r2SCAN+rVV10 predicts that amorphous Ta71Hf29 oxide (remark: a learned potential made the glass) has a mass per unit volume of 8.052 g cm⁻³, an elastic modulus (E) of 106.365 GPa, a mean coordination of the cations of 5.935, a mean bond length ⟨d⟩ of 2.009 Å and a formation energy of -3.202 eV atom⁻¹.